DFT results

At the MACE-MPA-0 (machine-learned potential) level, Nb4CrFeB4 (P4/m) shows a volume of the unit cell of 114.1 Å³ and a number of atoms in the cell of 10.
At the r²SCAN level, Th2CP (R-3m) shows a volume of the unit cell (hexagonal axes, 12 atoms) of 267.6 Å³.
According to GGA-PBEsol, TiSiC2 (P63mc) has a volume of the unit cell (Z = 2) of 92.45 Å³.
According to GGA-PBEsol, HgIn2PbCl4 (C2/m) has a volume of the unit cell of 453.4 Å³ and a number of formula units Z of 2.
According to r2SCAN+rVV10, CuIn2GeO6 (P21/c) has a volume of the unit cell (Z = 2) of 215.6 Å³ and a volume per atom of 10.78 Å³.
At the r2SCAN+rVV10 level, CsLuHf2O6 (Immm) shows a volume of the unit cell of 691.2 Å³ and a number of formula units Z of 4.
According to r2SCAN+U, NiAl2O5 (P-1) has a volume of the unit cell (Z = 4) of 284.5 Å³.
At the r2SCAN+rVV10 level, K3PrEr2Se6 (C2/m) shows a volume of the unit cell of 694.1 Å³ and a number of formula units Z of 2.
According to HSE, AgNO3 (R-3c) has a volume of the unit cell (hexagonal axes, 30 atoms) of 418.2 Å³.
At the GGA-PBEsol level, Pb3GeSe4 (I4/mmm) shows a volume of the unit cell of 429.3 Å³, a number of atoms in the cell of 16 and a volume per atom of 26.83 Å³.
At the r²SCAN level, ordered Sr0.5Ca0.5ZnPb (P3m1) shows a volume of the unit cell (6 atoms) of 158.6 Å³.
According to PET-MAD-S 1.6 (machine-learned potential), Pb2HgSnTe2Se2 (P2/m) has a volume of the unit cell of 243.0 Å³ and a number of atoms in the cell of 8.
According to r2SCAN+rVV10, NaLiWCl6 (Pmmm) has a volume of the unit cell (9 atoms) of 235.3 Å³.
According to BEEF-vdW, Cu2CdSnTe4 (Aem2) has a volume of the unit cell (32 atoms) of 1035 Å³ and a volume per atom of 32.33 Å³.
At the HISS level, Ni2AgAl (Fmmm) shows a volume of the unit cell of 203.0 Å³ and a number of atoms in the cell of 16.
According to r²SCAN, AuCu2Al3 (P4/mmm) has a volume of the unit cell of 85.28 Å³ and a number of atoms in the cell of 6.